Formula & Space group & Theory & Volumetric mass density [g/cc] & Formation energy ΔE$_{cp}$ relative to the most competing phases [meV per atom] & observed \\
\hline
PrH3 & C2/m & PBEsol & 5.92 & 7 & PrH3 (fcc, Fm-3m): density 5.56 g/cm³ \\